Formula; Space group; Functional; Result
MgZnTi2O6; C2/c; SevenNet-l3i5 (machine-learned potential); "unit cell volume 527.7 Å³; number of formula units Z 4"
Ta2PdSb3; P-4m2; AM05; unit cell volume (6 atoms) 118.8 Å³
NaCdSb3; Cmc21; r2SCAN+rVV10; "unit cell volume (20 atoms) 615.4 Å³; volume per atom 30.77 Å³"
ordered MoS1.25Se0.75; P3m1; PBE+D3(BJ); volume of the conventional unit cell (12 atoms) 218.0 Å³
Ga2AgMn; P4/mmm; WC; conventional cell volume (4 atoms) 58.45 Å³
PbMgK2; Cmcm; r2SCAN meta-GGA; "cell volume V 639.7 Å³; number of formula units Z 4"
Ga3PAs2; I-4m2; GGA-PBE; "conventional cell volume 276.6 Å³; number of atoms in the cell 12"
BiCa3P; C2/c; r2SCAN+rVV10; cell volume V (Z = 8) 1250 Å³
Ag3PmTe3; R-3; r2SCAN+rVV10; "cell volume (hexagonal axes) 1166 Å³; number of formula units Z 6"
delafossite FeCuO2; R-3m; r2SCAN+U; volume of the conventional unit cell (hexagonal axes, Z = 3) 137.0 Å³
CoMn2B; Pnma; r2SCAN meta-GGA; "unit cell volume (Z = 4) 166.7 Å³; volume per atom 10.42 Å³"
Bi2Mn2O7; C2/m; PBE+U; "unit cell volume (Z = 2) 360.4 Å³; volume per atom 16.38 Å³"
BVO4; I-4; GGA-PBEsol; "unit cell volume 179.9 Å³; number of atoms in the cell 12"
NbHfSe4; P-3m1; r2SCAN+rVV10; "unit cell volume 283.7 Å³; number of atoms in the cell 12"
SbAs3Ta4O16; P2; GGA-PBE; "cell volume V 332.4 Å³; number of formula units Z 1; volume per atom 13.85 Å³"
Tl4BaTe3; P4/ncc; r2SCAN+rVV10; "volume of the unit cell 1132 Å³; number of formula units Z 4"
CsOsF6; R-3; PET-OMat-S (machine-learned potential); "unit cell volume (hexagonal axes) 468.0 Å³; number of atoms in the cell 24; volume per atom 19.50 Å³"
Pd2Ba2Se3S; Pm; GGA-PBEsol; "unit cell volume 214.0 Å³; number of formula units Z 1"
CoCaSrN2; C2/m; r2SCAN meta-GGA; "volume of the conventional unit cell 330.2 Å³; number of formula units Z 4; volume per atom 16.51 Å³"
Hf2SrBaO6; R3; vdW-DF2; unit cell volume (hexagonal axes, 30 atoms) 495.9 Å³
PbAgNaSe2; P2/c; GGA-PBEsol; cell volume (Z = 2) 265.9 Å³
Y8Bi7Te9; Cmm2; r2SCAN+rVV10; unit-cell volume (48 atoms) 1413 Å³
Sn3MnTi5; P63/mcm; r2SCAN meta-GGA; volume of the unit cell (18 atoms) 321.3 Å³
Sb; Cccm; r2SCAN+rVV10; "cell volume V 253.8 Å³; number of atoms in the cell 8"